Compound & Symmetry & Functional & Result \\
\hline
CsKSSe & #156 & MACE-MPA-0 (machine-learned potential) & unit-cell volume 156.1 Å³; number of formula units Z 1; volume per atom 39.02 Å³ \\
BaBiSbSe$_2$ & #11 & DFT (r2SCAN) & unit-cell volume 2482 Å³; number of atoms in the cell 70 \\